Simulation summary

Q: What does r2SCAN+rVV10 give for C$_{12}$H$_{21}$CuN$_2$Si (P-1)?
A: The energy above hull (E$_{hull}$) is 152 meV atom⁻¹, the cohesive energy of the solid is 4.45 eV/atom and the density ρ is 1.45 g/cm^3.

Q: What does DFT-r2SCAN give for C$_{18}$H$_6$Ag$_2$N$_{14}$ (P2$_1$/c)?
A: The r2SCAN band gap without spin-orbit coupling is 0.95 eV.

Task: estimate the SCAN0 result for Cs$_3$SbO$_4$ (Imm2).
Answer: calculated band gap E$_g$ 5.38 eV

Task: estimate the DFT-r2SCAN result for TiNb$_2$Pt (Ama2).
Answer: calculated energy gap including spin-orbit interaction 0.00 eV

Q: What does PET-OMat-S+D3(BJ) (machine-learned potential) give for CuTlI$_4$ (I-4)?
A: The softest optical mode frequency at q = 0 (negative if unstable) is 34.47 1/cm.

Q: What does DFT-r2SCAN give for BaCa$_2$Pd (Cmcm)?
A: The stiffness coefficient c$_{44}$ is 8.3 GPa, the stiffness coefficient c$_{55}$ is 14.9 GPa and the stiffness coefficient c$_{66}$ is 13.8 GPa.

Task: estimate the DFT-r2SCAN result for Cu$_3$SeS (Ama2).
Answer: plasma energy 2.30 eV, √⟨v_F²⟩ 2.80 ×10⁵ m/s, ρ$_0$ × λ 27.9 ×10⁻¹⁶ Ω m², minimum unscreened plasma frequency 1.12 eV, maximum plasma frequency 3.59 eV and ρ × λ (best axis) 11.9 ×10⁻¹⁶ Ω m²

Q: What does DFT-HSE06 give for KAlTe$_2$ (I4/mcm)?
A: The calculated band gap E$_g$ is 2.51 eV.

Task: estimate the r2SCAN+U+rVV10 result for CsAgV$_2$Cl$_8$ (P-3).
Answer: energy above hull (E$_{hull}$) 89 meV atom⁻¹ and density ρ 3.14 g/cm^3

Q: What does PET-OMat-S (machine-learned potential) give for CaYC$_4$ (Cmmm)?
A: The softest optical mode frequency at q = 0 (negative if unstable) is 91.01 1/cm.

Task: estimate the DFT-r2SCAN result for Ti$_2$IrPt (P4/mmm).
Answer: CIE L* 80, CIELAB a* 2, b* (CIELAB color) 3 and CIELAB chroma C* 4

Q: What does evGW0@r2SCAN give for In$_4$AlAs$_5$ (I-4)?
A: The calculated minimum direct energy gap is 0.794 eV.